Ca3IrO5 (Pmma); DFT (r2SCAN) (remark: the magnetic order is undecided); net magnetic moment: 0.00 μB per formula unit